Crystal, Space group, Case, Method, Upper cut-off frequency enclosing 50% of the integrated spectral thermal conductivity κ(ω) [cm-1], Upper cut-off frequency enclosing 90% of the integrated spectral thermal conductivity κ(ω) [cm-1]
rhombohedral aluminum chromium fluoride AlCrF6, R-3, temperature: 600 K, r²SCAN+U, 104, 364
ordered inverse spinel MnMg2O4, -, temperature: 300 K, r²SCAN+U, 90, 185
orthorhombic SrB2S4, Cccm, temperature: 600 K, r²SCAN, 128, 287
orthorhombic barium strontium oxide Ba2SrO3, Immm, temperature: 300 K, r²SCAN, 51, 245
hexagonal barium copper phosphide BaCuP, P-6m2, temperature: 600 K, r²SCAN, 53, 109
monoclinic manganese(III) arsenate, P21/c, temperature: 300 K, r²SCAN+U, 61, 278
orthorhombic Al2CaSiN4, Pmn21, temperature: 600 K, r²SCAN, 101, 354
WO3, P212121, at 600 K, r²SCAN, 86, 343
tetragonal magnesium indium aluminum sulfide MgInAlS4, I-4, temperature: 300 K, r²SCAN, 39, 71
Sc2Se3, R-3, at 600 K, r²SCAN, 49, 116
orthorhombic Ca3GeO4Cl2, Pnma, temperature: 300 K, r²SCAN, 55, 263
orthorhombic manganese indium chromium sulfide MnInCrS4, Imma, temperature: 300 K, r²SCAN, 41, 127